Calculated properties

Q: What does r2SCAN meta-GGA give for cubic zirconia?
A: The mean atoms-in-molecules (AIM) charge on Zr is 2.72 e and the mean atoms-in-molecules (AIM) charge on O is -1.36 e.

Q: What does r2SCAN+rVV10 give for In8Se (space group I4/mmm)?
A: The atomic volume is 25.8 Å³ per atom.

Task: estimate the r2SCAN meta-GGA result for LiSc2CuGaH (space group P4/nmm).
Answer: bulk modulus K 69 GPa

Task: estimate the r2SCAN meta-GGA result for La2Zn5Ge3 (space group Ibam).
Answer: atomic volume 19.4 Å³ per atom

Q: What does revM06 give for SrLaPSe (space group R3m)?
A: The calculated VBM–CBM gap is 2.93 eV.

Q: What does PBEsol+D3 give for I substituting for Te in BeZn3Te4 (space group P-43m) (1 in 16) (remark: doubtful: it includes the strain energy of another functional's geometry)?
A: The substitution energy is 1.30 eV.

Q: What does r2SCAN+rVV10 with HSE06 band edges give for a selenium antisite on the zinc site in Zn2SnSe4 (space group I-4) (site 2c at 0 0.5 0.25)?
A: The (+/2+) level relative to the valence band maximum is 0.21 eV, the (+/2+) level's depth below the conduction band minimum is 1.56 eV, the (0/+) level relative to the valence band maximum is 0.63 eV, the (0/+) level's depth below the conduction band minimum is 1.14 eV, the (−/0) level relative to the valence band maximum is 1.40 eV and the (−/0) level's depth below the conduction band minimum is 0.37 eV.

Q: What does r2SCAN meta-GGA give for Nb3Si2 (space group P4/mbm)?
A: The net magnetization is 0.00 μB per atom.